Simulation summary

r2SCAN+rVV10 run on trigonal Br1 Rh1 S1 in P3m1 finished: unit cell volume = 61.71 Å³, number of formula units Z = 1